Computed values

formula & symmetry & system & functional & result & experiment \\
\hline
trigonal LiTlZrF$_6$ & P312 & (0001) in-plane biaxial strain of -1.5% & r2SCAN & lowest zone-center optical phonon frequency (negative if imaginary) 49.38 cm⁻¹; average electronic part of the relative permittivity 2.313; direction-averaged n(0) 1.521; birefringence Δn (n$_e$ − n$_o$) 0.027 & - \\
BaCu3O4 & Cmmm & +4.5% uniaxial strain along [001], other dimensions held & CHGNet 0.3.0 (machine-learned potential) & lowest zone-center optical phonon frequency (negative if imaginary) -48.56 cm⁻¹ & - \\
hexagonal SrZnOTe & P6$_3$mc & - & PBEsol & lowest zone-center optical phonon frequency (negative if imaginary) 41.35 cm⁻¹; average electronic part of the relative permittivity 6.197; direction-averaged n(0) 2.490 & - \\
cubic silver arsenate & P$\bar{4}$3n & +3% biaxial strain parallel to (001), zero out-of-plane strain & PET-OMAD-S (machine-learned potential) & lowest zone-center optical phonon frequency (negative if imaginary) -37.67 cm⁻¹ & - \\
tetragonal Na$_2$GeN$_2$ & I4/mmm & (100) in-plane biaxial strain of +1.5% & HSEsol & lowest zone-center optical phonon frequency (negative if imaginary) 97.52 cm⁻¹ & - \\
inverse perovskite Sr$_3$PbO & - & (110) in-plane biaxial strain of +2% & PET-OMAD-S (machine-learned potential) & lowest zone-center optical phonon frequency (negative if imaginary) 60.65 cm⁻¹ & - \\
9R-zinc sulfide & - & - & r2SCAN & lowest zone-center optical phonon frequency (negative if imaginary) 66.00 cm⁻¹; average electronic part of the relative permittivity 5.398; direction-averaged n(0) 2.323; birefringence Δn (n$_e$ − n$_o$) 0.016 & ZnS (phase not stated): refractive index = 2.36 (at 600 nm); ZnS (sphalerite, F-43m): electronic permittivity = 5.2; ZnS (wurtzite, P63mc): size of the birefringence = 0.004 (single crystal, at 1400 nm) \\
orthorhombic Rh$_2$Ni$_2$Mg$_3$In & Fmmm & +3% biaxial strain parallel to (100), zero out-of-plane strain & r2SCAN & lowest zone-center optical phonon frequency (negative if imaginary) 67.13 cm⁻¹ & - \\